Crystal & Symmetry & Theory & O c-axis RMS displacement at 298 K [Å] & 298 K rms displacement ⟨u_⊥c²⟩^(1/2) of oxygen atoms [Å] \\
\hline
trigonal AgAsSeO$_{6}$ & #149 & r2SCAN meta-GGA & 0.101 & 0.081 \\